Compound	Space group	Functional	Result
Rh	Fm-3m	PBEsol	volume of the conventional unit cell 54.14 Å³; number of atoms in the cell 4
La₈Ac₃Cr₄ThN₂₀	P4, no. 75	r2SCAN	volume of the conventional unit cell (Z = 1) 540.0 Å³; volume per atom 15.00 Å³
In4GaN4Bi	R3m	SevenNet-0 (machine-learned potential)	volume of the conventional unit cell (hexagonal axes) 559.9 Å³; number of atoms in the cell 30
KCoO2	P63/mmc	r2SCAN+U	volume of the conventional unit cell (Z = 2) 88.00 Å³; volume per atom 11.00 Å³
Zr₃Te₂S	R32, no. 155	r2SCAN	volume of the conventional unit cell (hexagonal axes) 400.3 Å³; number of formula units Z 3; volume per atom 22.24 Å³
cubic BaMoO₃	-	r2SCAN	volume of the conventional unit cell 66.03 Å³; number of formula units Z 1; volume per atom 13.21 Å³
V₂Se₅	Pmmn, no. 59	r2SCAN+D3(BJ)	volume of the conventional unit cell (Z = 2) 396.1 Å³
CaTlInBr₂Cl₂	Cm, no. 8	PBEsol	volume of the conventional unit cell (Z = 2) 439.5 Å³
Zr₅C₂N₃	P-6m2, no. 187	WC	volume of the conventional unit cell (10 atoms) 126.5 Å³
CsCl-type CsF	Pm-3m	r2SCAN	volume of the conventional unit cell (2 atoms) 48.02 Å³
magnesium monoxide (MgO)	-	PET-OMAD-S (machine-learned potential)	volume of the conventional unit cell (8 atoms) 75.07 Å³
TiZn2Ge	P4/mmm	r2SCAN	volume of the conventional unit cell 58.76 Å³; number of atoms in the cell 4
MoPt	Pmma	PBEsol	volume of the conventional unit cell 59.50 Å³; number of formula units Z 2
CaInO₂Cl	C2/m, no. 12	r2SCAN+rVV10	volume of the conventional unit cell (20 atoms) 356.4 Å³
LiSbO3	R-3	optB86b-vdW	volume of the conventional unit cell (hexagonal axes, Z = 6) 343.8 Å³
ZrZn₂Si	P4/mmm, no. 123	PBEsol	volume of the conventional unit cell (4 atoms) 61.75 Å³